{"compound": "Ag₅In₂F₁₂", "space_group": "C2/m", "method": "r2SCAN", "other spins edge below the valence band top [eV]": 0.02, "other spins edge above the conduction band bottom [eV]": 1.14}
{"compound": "Fe3(SO4)4·14H2O", "space_group": "P-1", "method": "r2SCAN+U+rVV10", "other spins edge below the valence band top [eV]": 1.71, "other spins edge above the conduction band bottom [eV]": 3.39}
{"compound": "Rb₂YPuS₄", "space_group": "P2/m", "method": "r2SCAN+rVV10", "other spins edge below the valence band top [eV]": 1.66, "other spins edge above the conduction band bottom [eV]": 0.64}
{"compound": "BaBeNpN3", "space_group": "P-1", "method": "r2SCAN", "other spins edge below the valence band top [eV]": 1.01, "other spins edge above the conduction band bottom [eV]": 0.46}